According to r2SCAN meta-GGA, orthorhombic Y5Sc3 (space group #65) has a magnetic moment of 0.00 μB/formula unit. According to r2SCAN meta-GGA, orthorhombic La3ZnSi3 (space group #44) has a magnetic moment of 0.00 μB/formula unit. At the r2SCAN meta-GGA level, Lu2Rh3Ge (space group R-3m) shows a magnetic moment of 0.00 μB/formula unit. At the r²SCAN0 level, cubic CsSrCl3 (space group #221) shows a magnetic moment of 0.00 μB/formula unit. At the r2SCAN meta-GGA level, orthorhombic CrVO4 (space group Cmcm) shows a magnetic moment of 0.00 μB/formula unit. At the optB86b-vdW level, orthorhombic CaGe (space group #63) shows a magnetic moment of 0.00 μB/formula unit. At the r2SCAN meta-GGA level, A15 V3Au shows a magnetic moment of 0.00 μB/formula unit. According to DFT (PBEsol), tetragonal Mn2Fe5Al (space group #139) has a magnetic moment of 9.56 μB/formula unit. At the r²SCAN+rVV10 level, orthorhombic K2PtSe2 (space group #71) shows a magnetic moment of 0.00 μB/formula unit. According to r2SCAN meta-GGA, monoclinic RbCu2(SO4)2(OH)·H2O (space group #8) has a magnetic moment of 0.00 μB/formula unit. According to r²SCAN+rVV10, GeMoO5 (space group P-1) has a magnetic moment of 0.00 μB/formula unit. According to r2SCAN meta-GGA, rhombohedral AgMgVO4 (space group #148) has a magnetic moment of 0.00 μB/formula unit. At the LAK level, Y3Fe5O12 (space group Ia-3d) shows a magnetic moment of 5.0 μB/formula unit. According to WC, monoclinic Fe2CoNi (space group #8) (remark: another spin order may be lower) has a magnetic moment of 7.37 μB/formula unit. At the HSE06 hybrid DFT level, monoclinic Ca2RuAsO6 (space group #12) (remark: another spin order may be lower) shows a magnetic moment of 1.0 μB/formula unit. According to HSE06 hybrid DFT, orthorhombic Pt2FeCo (space group #44) has a magnetic moment of 6.32 μB/formula unit. According to r²SCAN+U, monoclinic Ca3Fe2O5 (space group #5) (remark: the magnetic order is undecided) has a magnetic moment of 0.00 μB/formula unit. At the DFT (PBEsol) level, trigonal CuCdZnO3 (space group #156) (remark: another spin order may be lower) shows a magnetic moment of 0.50 μB/formula unit. According to r²SCAN+rVV10, monoclinic WNi3P5 (space group #12) has a magnetic moment of 0.00 μB/formula unit. At the DFT (PBEsol) level, orthorhombic Mn3Co2PtNi2 (space group #42) (remark: doubtful) shows a magnetic moment of 0.00 μB/formula unit. According to r2SCAN meta-GGA, triclinic BaBeNpN3 (space group #2) has a magnetic moment of 2.00 μB/formula unit. At the r²SCAN+rVV10 level, Na2Cd(SO4)2·2H2O (space group P21/c) shows a magnetic moment of 0.00 μB/formula unit. According to DFT (PBEsol), cubic Co3Si (space group #221) has a magnetic moment of 1.09 μB/formula unit. At the r²SCAN0 level, tetragonal KBF4 (space group #88) shows a magnetic moment of 0.00 μB/formula unit.